Calculated properties

Ta9VO25 (I-4), Ti on Ta's site, site 8g at 0.12 0.68 1.0, in the growth that favours it most by r2SCAN with HSE06 band edges → defect formation energy at the valence band maximum (q = -1) 2.78 eV
Ca<sub>2</sub>MgRhO<sub>6</sub> (C2/m) by r2SCAN meta-GGA → m<sub>e</sub>* (⊥ bc) 0.59 m_e, electron effective mass along c 1.1 m_e, m<sub>e</sub>*[010] 1.1 m_e
NaNbWO<sub>6</sub> (P-42<sub>1</sub>m), -0.5% biaxial strain in the (001) plane by GLLB-SC (remark: doubtful) → electron effective mass 1.18 m_e
Sr<sub>2</sub>SnF<sub>8</sub> (C2/m), positive charge carriers (holes) by r2SCAN with spin–orbit coupling → thermoelectric power (TEP) at 600 K with doping of 1e+18 per cubic centimetre 779 μV K⁻¹, thermoelectric power (TEP) at 600 K with doping of 1e+19 per cubic centimetre 581 μV K⁻¹, thermoelectric power (TEP) at 600 K with doping of 1e+20 per cubic centimetre 382 μV K⁻¹, thermoelectric power (TEP) at 600 K with doping of 1e+21 per cubic centimetre 184 μV K⁻¹
FrGdW2O8 (C2/c) by r2SCAN+U shifted to the HSE06 gap → refractive index (589 nm, 64° from c) 2.12, index of refraction at 24° to the a-axis for a wavelength of 589 nm 2.18, refractive index for 589 nm light polarised parallel to the b-axis 2.18
Pd<sub>3</sub>Ag (Pmm2) by r2SCAN meta-GGA → electric field gradient V<sub>zz</sub> at Ag 1.37 ×10²¹ V/m², silver electric field gradient (EFG) asymmetry parameter 0.62
VFePdPt (I-4m2) by r2SCAN meta-GGA → ε<sub>1</sub> at 633 nm 1.2, Im(ε) at 633 nm 32
K<sub>2</sub>TlTe<sub>2</sub> (Ibam) by r2SCAN+rVV10 → imaginary part of the interband dielectric function at 3 eV 4.6, imaginary part of the interband dielectric function at 5 eV 8.1
MnRuSi<sub>2</sub> (Pmma) by r2SCAN meta-GGA → electric field gradient V<sub>zz</sub> at Mn 1.44 ×10²¹ V/m², manganese electric field gradient (EFG) asymmetry parameter 0.51, unsigned quadrupole coupling constant (QCC) of Mn 11.5 MHz, highest zero-field quadrupole resonance frequency of the Mn nuclei 3.31 MHz, electric field gradient V<sub>zz</sub> at Ru -0.52 ×10²¹ V/m², ruthenium electric field gradient (EFG) asymmetry parameter 0.36
Ir deposited on 4H-SiC(000-1) by r2SCAN meta-GGA → interface energy 0.20 J/m2
CrSn<sub>2</sub>F<sub>11</sub> (Iba2) by r2SCAN+U → energy above hull (E<sub>hull</sub>) 89 meV per atom, mass density 5.02 g/cm³, formation energy with SOC -2.662 eV atom⁻¹
Sc2Co3Al (R-3m) by r2SCAN meta-GGA → largest local spin moment inside an integration sphere 1.58 μ_B
Ba<sub>7</sub>Ru<sub>4</sub>O<sub>15</sub>Br<sub>2</sub> (R-3m) by r2SCAN meta-GGA → bulk elastic modulus 63 GPa
AuTlI<sub>4</sub> (C2/m), at 1 GPa by GGA-PBEsol → volume per atom 36.0 Å³ per atom
C<sub>24</sub>H<sub>21</sub>F<sub>2</sub>NO<sub>3</sub> (P1) by r2SCAN+rVV10 shifted to the HSE06 gap → static index of refraction (electronic only) 1.75, high-frequency dielectric constant 3.08, real refractive index (589 nm) 1.80, Δn(λ → ∞) 0.249, Δn at 589 nm 0.280, Abbe number 24
c-Si, substitutional gallium adjacent to interstitial copper by HSE06 hybrid DFT → E<sub>bind</sub> (energy released on pairing) for E<sub>F</sub> at the VBM 0.57 eV, E<sub>bind</sub> (energy released on pairing) for E<sub>F</sub> at midgap 0.57 eV, E<sub>bind</sub> (energy released on pairing) for E<sub>F</sub> at the CBM 0.46 eV, E<sub>bind</sub> (energy released on pairing) for neutral defects 1.61 eV
Hg<sub>3</sub>CdS<sub>4</sub> (Pmn2<sub>1</sub>), lithium at the cadmium position, in the growth that favours it most by r2SCAN+rVV10 with HSE06 band edges → midgap formation energy 0.45 eV
GaAl<sub>3</sub>PAs<sub>3</sub> (R3m) by r2SCAN meta-GGA → lattice parameter a 3.976 angstrom, cell parameter along the c axis 38.97 angstrom, mass density 3.795 g/cm³, average nearest-neighbor distance 2.421 angstrom
Ta<sub>2</sub>TiW<sub>3</sub>Mo<sub>10</sub> (Pmmm) by GGA-PBEsol (remark: doubtful) → alloy formation enthalpy from the P42/mmc parent compounds TaW<sub>2</sub>Mo<sub>5</sub> and TaTi<sub>2</sub>Mo<sub>5</sub> -27.09 meV per atom
Nb<sub>3</sub>Rh<sub>3</sub>Pt<sub>2</sub> (Pmmm) by r2SCAN meta-GGA → imaginary part of the interband dielectric function at 3 eV 22, imaginary part of the interband dielectric function at 5 eV 11
Ta4Co8CuAl3 (Pm-3m) by r2SCAN meta-GGA → largest atom-resolved magnetic moment 1.25 μ_B, magnetisation μ<sub>0M</sub> 0.00 T, absolute value of the spin polarization at E<sub>F</sub> 0.00 %, energy change from FM to the most stable non-FM ordering -7 meV per magnetic atom
Ca2Cu(PO4)2 (C2/m) by r2SCAN+U → average Bader volume of Ca 12.2 Å³, average Bader volume of Cu 12.9 Å³, average Bader volume of P 2.7 Å³, average Bader volume of O 15.2 Å³
PtS<sub>2</sub> (R-3m), conduction electrons by r2SCAN with spin–orbit coupling → thermoelectric power (TEP) at 600 K with doping of 1e+18 per cubic centimetre -685 μV K⁻¹, thermoelectric power (TEP) at 600 K with doping of 1e+19 per cubic centimetre -487 μV K⁻¹, thermoelectric power (TEP) at 600 K with doping of 1e+20 per cubic centimetre -297 μV K⁻¹, thermoelectric power (TEP) at 600 K with doping of 1e+21 per cubic centimetre -150 μV K⁻¹
Cs<sub>4</sub>ICl<sub>3</sub> (Cmmm) by r2SCAN+rVV10 shifted to the HSE06 gap → a-axis refractive index at 589 nm 1.65, refractive index for 589 nm light polarised parallel to the b-axis 1.64, n (E ∥ c, λ = 589 nm) 1.64